K4Mg2SnSi in Amm2; mBEEF; heat of formation -0.09 eV atom⁻¹
monoclinic Ba6Mo3Nd2O18Y in C2/m, monoclinic; r2SCAN+U (remark: 4f levels left out); computed band-gap energy 0.96 eV
monoclinic Ba3Ge2N2 in P2_1/m, monoclinic; r2SCAN; total e–ph coupling constant 0.23; proportion of the total e-ph coupling strength λ carried by the three lowest-lying branches 7 %; T_c 0.00 K; superconducting critical temperature T_c (anisotropic calculation) 0.00 K; phonon-enhanced Sommerfeld coefficient 3.9 mJ/(K² mol of formula units); DOS at E_F summed over both spin channels 0.19 per eV per atom
MgCdZn2O4 in Cmmm, Cl substituting for O (next to 2 Cd, 2 Mg and 2 Zn), 1 in 16; rMS-RPBEl (remark: doubtful: it includes the strain energy of another functional's geometry); ΔE_sub 3.22 eV